DFT results

crystal  space group  theory  band gap E_g of an isolated single layer at the HSE06 level [eV]
As2Te2Se  R-3m, no. 166  hybrid DFT (HSE06)  1.22